| Compound | Symmetry | Method | Result |
|---|---|---|---|
| C13H12BrF3O2 | P21 | r2SCAN+rVV10 | 4p orbital population per Br atom (occupied states) 5.0; barycentre of the filled part of the Br 4p band referenced to the valence band edge Ev -2.26 eV; 2p orbital population per F atom (occupied states) 5.1; barycentre of the filled part of the F 2p band referenced to the valence band edge Ev -6.57 eV |
| Ta3Cr8In | P3m1 | DFT (r2SCAN) | 5p orbital population per In atom (occupied states) 2.4; band center ε_5p − EF of occupied In states -3.44 eV |
| tetragonal Y₂Ag₃ZnAl₄ | P4̄m2 | DFT (r2SCAN) | 4d orbital population per Y atom (occupied states) 2.1; band center ε_4d − EF of occupied Y states -1.95 eV; 4d orbital population per Ag atom (occupied states) 9.7; band center ε_4d − EF of occupied Ag states -5.81 eV; 3d orbital population per Zn atom (occupied states) 9.9; band center ε_3d − EF of occupied Zn states -7.54 eV |
| MnSb2O6 | P321 | r2SCAN+U | 3d orbital population per Mn atom (occupied states) 5.1; barycentre of the filled part of the Mn 3d band referenced to the valence band edge Ev -2.06 eV; 5s orbital population per Sb atom (occupied states) 0.7; barycentre of the filled part of the Sb 5s band referenced to the valence band edge Ev -9.33 eV; 5p orbital population per Sb atom (occupied states) 1.1; barycentre of the filled part of the Sb 5p band referenced to the valence band edge Ev -5.89 eV |
| orthorhombic KFeBr₃ | Pnma | r2SCAN+U+rVV10 | 3p orbital population per K atom (occupied states) 6.0; barycentre of the filled part of the K 3p band referenced to the valence band edge Ev -12.34 eV; 3d orbital population per Fe atom (occupied states) 6.2; barycentre of the filled part of the Fe 3d band referenced to the valence band edge Ev -3.43 eV; 4p orbital population per Br atom (occupied states) 5.6; barycentre of the filled part of the Br 4p band referenced to the valence band edge Ev -1.83 eV |
| orthorhombic TiZn₅ | Cmmm | DFT (r2SCAN) | 3d orbital population per Ti atom (occupied states) 3.5; band center ε_3d − EF of occupied Ti states -1.36 eV; 3d orbital population per Zn atom (occupied states) 10; band center ε_3d − EF of occupied Zn states -7.56 eV |
| monoclinic RbCuPuTeSe₂ | P2₁/m | r2SCAN+rVV10 | 4p orbital population per Rb atom (occupied states) 6.0; band center ε_4p − EF of occupied Rb states -11.10 eV; 3d orbital population per Cu atom (occupied states) 9.7; band center ε_3d − EF of occupied Cu states -2.28 eV; 6d orbital population per Pu atom (occupied states) 2.3; 5f orbital population per Pu atom (occupied states) 5.2 |
| C12H16N2O6S2 | P21/c | r2SCAN+rVV10 | 2p orbital population per N atom (occupied states) 3.9; barycentre of the filled part of the N 2p band referenced to the valence band edge Ev -7.51 eV; 3p orbital population per S atom (occupied states) 1.5; barycentre of the filled part of the S 3p band referenced to the valence band edge Ev -6.85 eV |
| TiPt8Zn2 | C2/m | DFT (r2SCAN) | 3d orbital population per Ti atom (occupied states) 2.7; band center ε_3d − EF of occupied Ti states -2.92 eV; 5d orbital population per Pt atom (occupied states) 9.0; band center ε_5d − EF of occupied Pt states -3.47 eV; 3d orbital population per Zn atom (occupied states) 10; band center ε_3d − EF of occupied Zn states -7.34 eV |
| orthorhombic NiSeO₄ | Cmcm | r2SCAN+U | 3d orbital population per Ni atom (occupied states) 8.2; barycentre of the filled part of the Ni 3d band referenced to the valence band edge Ev -2.53 eV; 4p orbital population per Se atom (occupied states) 1.4; barycentre of the filled part of the Se 4p band referenced to the valence band edge Ev -6.03 eV; 2p orbital population per O atom (occupied states) 4.9; barycentre of the filled part of the O 2p band referenced to the valence band edge Ev -3.00 eV |
| monoclinic Ta₂Ga₃Al₄ | C2/m | DFT (r2SCAN) | 3p orbital population per Al atom (occupied states) 2.1; band center ε_3p − EF of occupied Al states -4.21 eV |
| AgZnGaTe3 | Cm | r2SCAN+rVV10 | 4p orbital population per Ga atom (occupied states) 1.9; 5s orbital population per Te atom (occupied states) 1.8; barycentre of the filled part of the Te 5s band referenced to the valence band edge Ev -11.70 eV; 5p orbital population per Te atom (occupied states) 4.6; barycentre of the filled part of the Te 5p band referenced to the valence band edge Ev -3.05 eV |
| rhombohedral MgSn(SO₄)₃ | R3c | DFT (r2SCAN) | 2p orbital population per O atom (occupied states) 4.9; barycentre of the filled part of the O 2p band referenced to the valence band edge Ev -3.04 eV |
| tetragonal Mo₂Rh₉Zn | P4/mmm | DFT (r2SCAN) | 4d orbital population per Mo atom (occupied states) 5.0; band center ε_4d − EF of occupied Mo states -3.42 eV; 4d orbital population per Rh atom (occupied states) 8.2; band center ε_4d − EF of occupied Rh states -3.05 eV; 3d orbital population per Zn atom (occupied states) 10; band center ε_3d − EF of occupied Zn states -7.01 eV |
| orthorhombic FeNi₂Cu | Pmmm | DFT (r2SCAN) | 3d orbital population per Fe atom (occupied states) 6.6; band center ε_3d − EF of occupied Fe states -3.40 eV; 3d orbital population per Ni atom (occupied states) 8.9; band center ε_3d − EF of occupied Ni states -2.15 eV; 3d orbital population per Cu atom (occupied states) 9.7; band center ε_3d − EF of occupied Cu states -3.14 eV |
| K2NaZn2H5C4O14 | P21/c | r2SCAN+rVV10 | 3p orbital population per K atom (occupied states) 6.0; barycentre of the filled part of the K 3p band referenced to the valence band edge Ev -11.37 eV; 3d orbital population per Zn atom (occupied states) 10; barycentre of the filled part of the Zn 3d band referenced to the valence band edge Ev -4.21 eV; 1s orbital population per H atom (occupied states) 0.4; barycentre of the filled part of the H 1s band referenced to the valence band edge Ev -7.50 eV |